Calculations on FeB-type TiB(001) grown on rutile-type RuO2(110), fit 2 with r2SCAN+rVV10 yield a work of separation of 5.47 J/m², a shortest distance across of 1.40 Å and a contact potential of -1.58 eV. Calculations on Mo(110) on ZrSiO4(101) (zircon structure) with r2SCAN+rVV10 (remark: this method failed a lab check: a work of adhesion's change between two substrates) yield a work of separation of 1.74 J/m², a work of adhesion (at most twice the metal's surface energy) of 1.74 J/m² and a contact angle of 119 degrees. Calculations on Fm-3m SrF2(111) on Pm-3m BaZrO3(100), fit 3 with r2SCAN+rVV10 yield a work of separation of 0.699 J/m², a shortest distance across of 2.21 Å and an interface dipole of -0.239 eV. With r2SCAN+rVV10, we obtain for cubic Sr3SnO(100) grown on chalcopyrite MgGeAs2(100) (remark: this method failed a lab check: work of separation) a work of separation of 1.80 J/m².